Na3Au2I (space group P4/mmm) was studied in SevenNet-0 (machine-learned potential), where its E_form equals -0.56 eV atom⁻¹.
Within r2SCAN, Ce3Pu2O9 (space group I-4m2) is found to have a Ce spin moment magnitude (with SOC) of 0.21 μB, a Pu spin moment magnitude (with SOC) of 3.75 μB and a net spin magnetisation including spin-orbit coupling of 9.56 μB per formula unit.
Within r2SCAN+U, MnTiTeO6 (space group P-31c) (temperature: 300 K) is found to have a cutoff frequency for 50% of the phonon heat transport of 71 cm⁻¹ and a cutoff frequency for 90% of the phonon heat transport of 195 cm⁻¹.
Within r2SCAN + spin-orbit coupling, Fe4CoIr5 (space group Pmmm) is found to have an orbital moment of Co for c-axis magnetisation of 0.083 μB.
CsLi3Mg3Bi2Se2 (space group I-4m2) was studied in HSE06, where its theoretical VBM–CBM gap equals 1.52 eV.
Within r2SCAN+rVV10, Pb(111) on Ti-terminated CaTiO3(010) (orthorhombic perovskite structure) (remark: this method failed a lab check: a work of adhesion's change between two substrates) is found to have an interfacial cleavage energy of 0.550 J/m^2, an effective work of adhesion min(W_sep, 2γ_metal) of 0.551 J/m^2 and an equilibrium contact angle of 79.4 °.
Within r2SCAN + spin-orbit coupling, MoPt6In (space group P4/mmm) is found to have a spin magnetization of 0.10 T.
Sr4Fe3ReO12 (space group Im-3m) was studied in r2SCAN, where its AFM–PM transition temperature T_N equals 396 K, its MFA critical temperature T_c equals 676 K, its Curie-Weiss temperature θ_CW equals -787 K, its magnon bandwidth equals 81 meV and its maximum magnon velocity equals 25 km s⁻¹.
MgCoRuP2 (space group I-4m2) was studied in r2SCAN, where its resistivity × MFP, worst axis equals 19.3 ×10⁻¹⁶ Ω m².
Within SOGGA, SrMn2Bi2 (space group I4/mmm) (under 0.5 GPa) is found to have a magnetic moment per atom of 0.00 Bohr magnetons per atom.
Within r2SCAN, HfZr2PtAu2Al3 (space group Amm2) is found to have an elastic stiffness C11 of 239 GPa, an elastic stiffness C12 of 121 GPa, an elastic stiffness C13 of 121 GPa, an elastic stiffness C22 of 238 GPa, an elastic stiffness C23 of 102 GPa and an elastic stiffness C33 of 235 GPa.
A Na_Ca center in Li2CaGeO4 (space group I-42m) was studied in r2SCAN with HSE06 band edges (remark: further charges may be stable), where its (-/0) level relative to the valence band maximum equals 1.22 eV and its (-/0) level's depth below the conduction band minimum equals 4.95 eV.